Calculated properties

PBEsol run on FeHf₅S₆ (P-31m) (remark: not the ground state) finished: net moment per formula unit = 3.57 μB